Compound  Case  Functional  Remark  Migration barrier (in all three dimensions) [eV]
bixbyite yttria  Ni(i) diffusion, +2 charge state, unpaired electrons: 2  DFT-HSE06  this method missed its lab check  1.24